Mn3RbTe4Tl (space group Pbam), temperature: 300 by r2SCAN+rVV10 → share of the heat-carrying phonons' scattering that is by four-phonon collisions at 300 K by the Boltzmann equation in r2SCAN 24.6 %, free path beyond which half of the heat is carried at 300 K by the Boltzmann equation in r2SCAN 2.1 nm
Li2Se4V3 (space group P-3m1), temperature: 300 by DFT-r2SCAN → share of the heat-carrying phonons' scattering that is by four-phonon collisions at 300 K by the Boltzmann equation in r2SCAN 8.5 %, free path beyond which half of the heat is carried at 300 K by the Boltzmann equation in r2SCAN 28.5 nm